First-principles data

We ran r2SCAN+SOC on Rb2Y2SeS3 (P3m1) and found that its valence-band spin splitting Δv is 0.00 meV and its SOC-induced conduction-band spin splitting is 0.00 meV. When Ag3AuIn8 intermetallic (I4/m) is calculated with HSE12 (remark: doubtful), the average DOS within approximately ±0.4 eV of the Fermi level is 0.297 states/eV per atom.